copper nickel oxide (CuNi<sub>4</sub>O<sub>5</sub>) (I4/m) | r²SCAN | volume 9.1 Å³/atom
intermetallic Ta<sub>2</sub>RuPtSn<sub>2</sub> (P-4m2) | r²SCAN | density 12.48 g/cm³ | cohesive energy 6.20 eV/atom
lead tantalum telluride (PbTa<sub>2</sub>Te<sub>4</sub>) (R-3m) | r2SCAN+rVV10 | density 9.11 g/cm³ | energy above competing phases 87 meV/atom | cohesive energy 4.61 eV/atom | states at Fermi level 0.72 per eV per atom
B1 barium monoselenide, 8 GPa | PBEsol | mean lattice thermal conductivity at 300 K 15.83 W/(m K) | mean lattice thermal conductivity at 300 K with a single isotope of each element 16.23 W/(m K)